- monoclinic RuCoGa$_{2}$ (space group C2/m): PBEsol+DMFT Sommerfeld coefficient γ 4.804 mJ/(mol K²)
- rhombohedral VMo$_{2}$CrO$_{6}$ (space group R3): PBEsol+DMFT Sommerfeld coefficient γ 15.61 mJ/(mol K²)
- Zr3Ir2RhGa3 (space group P-62m): PBEsol+DMFT Sommerfeld coefficient γ 10.341 mJ/(mol K²)
- orthorhombic Co$_{5}$Ni$_{3}$ (space group Cmmm), uniaxial [100] strain of +1.5%: PBEsol+DMFT Sommerfeld coefficient γ 165.36 mJ/(mol K²)
- tetragonal NbMo$_{2}$O$_{6}$ (space group P4$_{2}$/mnm): PBEsol+DMFT Sommerfeld coefficient γ 11.259 mJ/(mol K²)
- trigonal Ta$_{2}$NbSiC$_{4}$ (space group P3m1): PBEsol+DMFT Sommerfeld coefficient γ 9.352 mJ/(mol K²)
- hexagonal Ta$_{4}$Nb$_{3}$ (space group P6/mmm), biaxial ε$_{∥}$ = -2.4%, (0001) plane: PBEsol+DMFT Sommerfeld coefficient γ 13.188 mJ/(mol K²)
- ScNb3C2P2 (space group P3m1), +0.5% uniaxial strain along [1-100]: PBEsol+DMFT Sommerfeld coefficient γ 4.744 mJ/(mol K²)
- monoclinic Ni$_{3}$AuPb$_{6}$ (space group C2/m): PBEsol+DMFT Sommerfeld coefficient γ 11.36 mJ/(mol K²)
- hexagonal Sc$_{3}$NiCu$_{2}$Al$_{3}$ (space group P-62m): PBEsol+DMFT Sommerfeld coefficient γ 12.402 mJ/(mol K²)
- Ta2RuCo3 (space group R-3m): PBEsol+DMFT Sommerfeld coefficient γ 28.434 mJ/(mol K²)
- trigonal TaVCN (space group P-3m1): PBEsol+DMFT Sommerfeld coefficient γ 9.772 mJ/(mol K²)
- orthorhombic Mn$_{3}$C (trimanganese carbide) (space group Pnma): PBEsol+DMFT Sommerfeld coefficient γ 15.540 mJ/(mol K²)
- tetragonal LiZrNiIn (space group P4/nmm): PBEsol+DMFT Sommerfeld coefficient γ 4.952 mJ/(mol K²)
- MgFe3C (space group Pm-3m): PBEsol+DMFT Sommerfeld coefficient γ 64.95 mJ/(mol K²)
- MnAl6 (space group Cmcm): PBEsol+DMFT Sommerfeld coefficient γ 5.502 mJ/(mol K²)